Simulation summary

At the DFT-r2SCAN level, gallium chromium selenide (GaCrSe2) (R-3m) (remark: the magnetic order is undecided) shows a total magnetic moment of 3.09 μB per formula unit.
At the r2SCAN+U+rVV10 level, BaNi7Co2O18 (C2/m) shows a total magnetic moment of 0.00 μB per formula unit.
At the DFT-r2SCAN level, magnesium cobalt oxide (MgCo2O4) (P2/m) shows a total magnetic moment of 0.00 μB per formula unit.
At the rev-vdW-DF2 level, cesium copper indium chloride (Cs2CuInCl6) (R3m) shows a total magnetic moment of 0.00 μB per formula unit.
At the r2SCAN+rVV10 level, Ga4GeAs2S (I-42m) shows a total magnetic moment of 0.00 μB per formula unit.
At the DFT-r2SCAN level, radium palladium phosphide (RaPd2P2) (P4/mmm) shows a total magnetic moment of 0.00 μB per formula unit.
At the r2SCAN+rVV10 level, cadmium zinc beryllium selenide (Cd24ZnBe7Se32) (P-43m) shows a total magnetic moment of 0.00 μB per formula unit.
According to DFT-PBEsol, FeMnNi intermetallic (I4mm) (remark: doubtful; another spin order may be lower) has a total magnetic moment of 0.57 μB per formula unit.